Computed values

Li2PdIn (F-43m, cubic) / r2SCAN+rVV10 / unit-cell volume: 254.8 Å³ / number of atoms in the cell: 16
Pr3Si2S8Cl (C2/c, monoclinic) / r2SCAN meta-GGA / unit cell volume: 1330 Å³ / number of formula units Z: 4 / volume per atom: 23.75 Å³
ordered PbSnS0.5Te1.5 (Pmmm, orthorhombic) / PET-OMAD-S (machine-learned potential) / volume of the unit cell: 244.1 Å³ / number of atoms in the cell: 8
Na2ZnHfO4 (C2/m, monoclinic) / SevenNet-l3i5 (machine-learned potential) / unit cell volume (Z = 2): 190.9 Å³
HfZr2C2Te (P63/mmc, hexagonal) / r2SCAN meta-GGA / cell volume V (12 atoms): 193.9 Å³
Cd4Zn2Se3STe2 (Cm, monoclinic) / DFT (PBEsol) / unit cell volume (Z = 2): 661.6 Å³
TiGeTe2Se (Pnma, orthorhombic) / r2SCAN+D4 / unit cell volume (Z = 4): 550.0 Å³
Cs2LiP (P63/mmc) / r2SCAN+rVV10 / cell volume V (Z = 2): 288.9 Å³ / volume per atom: 36.11 Å³
CaAs2S4 (R-3m, rhombohedral) / PBEsol+D3 / volume of the unit cell (hexagonal axes, 21 atoms): 428.1 Å³
Sr2N (R-3m, rhombohedral) / r2SCAN+rVV10 / conventional cell volume (hexagonal axes, Z = 3): 263.8 Å³
eta-AuSn4 (Ccce) / SevenNet-l3i5 (machine-learned potential) / unit cell volume (Z = 4): 526.7 Å³ / volume per atom: 26.33 Å³
MnSbSe2I (C2/m, monoclinic) / DFT (PBEsol) / volume of the conventional unit cell (20 atoms): 515.9 Å³ / volume per atom: 25.79 Å³
RhAsS (Pmn21, orthorhombic) / r2SCAN meta-GGA / conventional cell volume: 100.9 Å³ / number of formula units Z: 2
Ga2TiS5 (P-1, triclinic) / r2SCAN+rVV10 / unit-cell volume: 671.7 Å³ / number of atoms in the cell: 32
HgTl2PbBr4 (C2/m, monoclinic) / r2SCAN meta-GGA / unit-cell volume (Z = 2): 552.5 Å³
CdTiN2 (Pna21, orthorhombic) / PET-OMat-S+D3(BJ) (machine-learned potential) / unit-cell volume: 222.6 Å³ / number of atoms in the cell: 16 / volume per atom: 13.91 Å³
InGaS2 (P3m1) / r2SCAN+D3(BJ) / volume of the conventional unit cell: 190.9 Å³ / number of formula units Z: 2
MgZn3Sn2O8 (R-3m) / rigid-ion Morse (force field) / volume of the unit cell (hexagonal axes, 42 atoms): 475.8 Å³ / volume per atom: 11.33 Å³
SrMg4Si2 (P42/mnm, tetragonal) / r2SCAN meta-GGA / unit-cell volume: 315.7 Å³ / number of atoms in the cell: 14 / volume per atom: 22.55 Å³
W2Ta5Mo (P4/mmm) / DFT (PBEsol) / cell volume (Z = 1): 134.0 Å³ / volume per atom: 16.75 Å³
InGeSbI6 (P312) / SevenNet-0 (machine-learned potential) / volume of the unit cell: 404.5 Å³ / number of atoms in the cell: 9
LiVO2 (C2/m, monoclinic) / r2SCAN+U / unit-cell volume: 71.52 Å³ / number of formula units Z: 2 / volume per atom: 8.940 Å³
In6Al2P5As3 (Cm) / PET-OMat-S (machine-learned potential) / cell volume (32 atoms): 830.7 Å³
Sr4Sn11MoO16 (P1, triclinic) / r2SCANh / cell volume V: 593.3 Å³ / number of formula units Z: 1 / volume per atom: 18.54 Å³